First-principles data

CaLa₃Al₂ [Pmc2₁] was studied in DFT-r2SCAN, where its E_form equals -0.30 eV per atom.